DFT results

[r2SCAN] Lu4Sc2IrO12 (P1): volume of the unit cell (Z = 1) = 233.2 Å³, volume per atom = 12.27 Å³
[r2SCAN] strontium calcium nickel silicide Sr2CaNi3Si6 (C2/m, monoclinic): conventional cell volume = 442.8 Å³, number of formula units Z = 2
[optB86b-vdW] FeB-type YPt: conventional cell volume = 174.4 Å³, number of formula units Z = 4
[r2SCAN] Ba2YTaO6 (Fm-3m): unit cell volume (Z = 4) = 605.2 Å³
[HSE06] Mg2ZnCdSe4 (Cm): cell volume V (16 atoms) = 418.8 Å³
[r²SCAN+rVV10] Ag12Zn12PdIn11Se36 (Cm): unit cell volume = 3684 Å³, number of atoms in the cell = 144
[r²SCAN+SOC] Pt2CuZn (I4/mmm): unit cell volume (8 atoms) = 110.2 Å³
[LDA] Si2GeSn (R3m): cell volume V (hexagonal axes) = 281.1 Å³, number of formula units Z = 3, volume per atom = 23.43 Å³